According to DFT (r2SCAN), Ir4Pt3PdNi8O32 (Pmm2, no. 25) has a shear elastic modulus of 78 GPa and a tensile modulus of 208 GPa.

According to DFT (r2SCAN), Sr3Ga2 (C2/c) has a shear elastic modulus of 12.9 GPa, a tensile modulus of 33.5 GPa, a Poisson ratio of 0.30, a D_calc of 4.10 g cm⁻³, a bulk modulus of 27.0 GPa and a universal anisotropy index A^U of 4.4.

At the DFT (r2SCAN) level, NiTa2B2 (Immm, no. 71) shows a shear elastic modulus of 203 GPa, a tensile modulus of 493 GPa, a Poisson ratio of 0.22, a D_calc of 13.4 g cm⁻³, a bulk modulus of 289 GPa and a universal anisotropy index A^U of 0.09.

According to r2SCAN+rVV10, C6H15BrN2O4 (P21, no. 4) has a shear elastic modulus of 4.8 GPa, a tensile modulus of 13.1 GPa, a Poisson ratio of 0.35, a D_calc of 1.65 g cm⁻³, a bulk modulus of 13.5 GPa and a universal anisotropy index A^U of 2.2.

At the DFT (r2SCAN) level, Ni24Mn3Si5 (Pm-3m, no. 221) shows a shear elastic modulus of 104 GPa and a tensile modulus of 270 GPa.

At the DFT (r2SCAN) level, Al6NiLa2Si4 (R-3m, no. 166) shows a shear elastic modulus of 52.6 GPa, a tensile modulus of 131 GPa, a Poisson ratio of 0.25, a D_calc of 3.88 g cm⁻³, a bulk modulus of 86.2 GPa and a universal anisotropy index A^U of 0.30.

According to DFT (r2SCAN), W4Tc (P42/mmc) has a shear elastic modulus of 144 GPa and a tensile modulus of 375 GPa.

At the DFT (r2SCAN) level, Ga6Mn5 (C2/m, no. 12) shows a shear elastic modulus of 47.8 GPa, a tensile modulus of 120 GPa, a Poisson ratio of 0.26, a D_calc of 6.96 g cm⁻³, a bulk modulus of 81.4 GPa and a universal anisotropy index A^U of 1.6.

At the r2SCAN+U level, α-Co2P2O7 shows a shear elastic modulus of 55.6 GPa, a tensile modulus of 146 GPa, a Poisson ratio of 0.31, a D_calc of 3.98 g cm⁻³, a bulk modulus of 129 GPa and a universal anisotropy index A^U of 0.41.

According to DFT (r2SCAN), Ga2Zn2Ca2Sr (R-3m, no. 166) has a shear elastic modulus of 25.9 GPa, a tensile modulus of 62.1 GPa, a Poisson ratio of 0.20, a D_calc of 4.06 g cm⁻³, a bulk modulus of 30.2 GPa and a universal anisotropy index A^U of 1.4.

At the DFT (r2SCAN) level, Cu3Pd4Ge2 (C2/m, no. 12) shows a shear elastic modulus of 48.7 GPa, a tensile modulus of 133 GPa, a Poisson ratio of 0.37, a D_calc of 10.3 g cm⁻³, a bulk modulus of 164 GPa and a universal anisotropy index A^U of 1.6.

At the DFT (r2SCAN) level, BaC3F (P-3m1, no. 164) shows a shear elastic modulus of 65 GPa and a tensile modulus of 165 GPa.